Computed values

Ge1 O6 Ta2 in Cc, at a temperature of 600 K / DFT-r2SCAN / cubic anharmonic force as a percentage of the harmonic force at classical thermal displacements 20 / 100 × τ_4ph⁻¹/τ_total⁻¹ for heat-carrying modes 8 / off-diagonal contribution to lattice thermal conductivity in percent 24
Ag2 Bi1 La1 S4 in P2/m, electrons / r2SCAN + spin-orbit coupling (remark: The undoped crystal's own electrons and holes change the coefficient by 10 μV/K or more up to 10¹⁹ per cm³ at 900 K, and the second set's often at heavier doping and lower temperature too. Those values hang on the gap, and on giving electrons and holes the same relaxation time. r2SCAN usually makes a gap too narrow. HSE06 gives these bands a gap of 1.05 eV) / peak thermoelectric power factor per relaxation time at room temperature for a thermopower magnitude of 100 μV/K or more 8.4 ×10¹⁰ W/(m K² s)
Li1 Nb2 Rh4 Sb3 Te1 V1 in P-42m, double counting: fixed, bands: pbesol, kelvin: 600 / PBEsol+DMFT at 600 K with a fixed double counting / proportion of states on the magnetic ions at the poorer edge of the DMFT band gap, defined as 0 if the gap is absent or set by a broad band 0.00 %
Ca1 Mg6 Ni1 O8 in P4/mmm, at a temperature of 300 K / r2SCAN+U / intragrain lattice thermal conductivity along a for a grain size of 100 nm 9.1 W/m·K / phonon thermal conductivity in the b direction inside one 100 nm grain 9.1 W/m·K / lattice thermal conductivity along the c axis within a single 100 nm grain 6.8 W/m·K
CdHgOTe in P-4, 2 + 2 superlattice / DFT-r2SCAN / E_form -0.48 eV atom⁻¹
Cl3 F1 Os1 in Pmma / r2SCAN+rVV10 / electron density-of-states effective mass 3.1 m₀ / effective density of states in the conduction band at room temperature 1.3e+20 per cm³ / energy of the next same-spin conduction band above the lowest conduction band 0.05 eV / effective hole mass 3.1 m₀ / hole density-of-states effective mass 7.4 m₀ / hole effective density of states (Nv) at room temperature 5.1e+20 per cm³
In0.1875Al0.6875Ga0.125P/Al0.125Ga0.875As0.3125P0.6875 on GaAs(001) / HSE06 + spin-orbit coupling / conduction band discontinuity ΔEc (positive if higher in Al0.125Ga0.875As0.3125P0.6875) 0.234 eV / valence band discontinuity ΔEv (positive if higher in In0.1875Al0.6875Ga0.125P) -0.523 eV / calculated bandgap of In0.1875Al0.6875Ga0.125P 1.99 eV / calculated bandgap of Al0.125Ga0.875As0.3125P0.6875 1.70 eV
As2 B1 Rb3 in C2/c / r2SCAN+rVV10 / elastic stiffness constant C44 9.8 GPa / elastic stiffness constant C55 11.2 GPa / elastic stiffness constant C66 7.0 GPa / elastic stiffness constant C15 -6.3 GPa / elastic stiffness constant C25 1.5 GPa / elastic stiffness constant C35 1.1 GPa
C3 In2 N3 Ti8 in P-3m1 / DFT-r2SCAN / average atomic basin volume of titanium from Bader analysis 9.0 Å³ / average atomic basin volume of indium from Bader analysis 24.8 Å³ / average atomic basin volume of carbon from Bader analysis 12.8 Å³ / average atomic basin volume of nitrogen from Bader analysis 11.8 Å³
Ag2 Al1 Ge1 Te4 in Pmn2_1 / r2SCAN+rVV10 / mean atomic volume 31.1 Å³ per atom
Ge1 La2 Se1 in P4/mmm / r2SCAN+rVV10 / ⟨ε2^inter⟩ (800–2500 nm) 18
Fd-3m PrPt2(110) on F-43m ScPdSb(110) / r2SCAN+rVV10 (remark: this method failed a lab check: work of separation) / W_sep 2.44 J m⁻²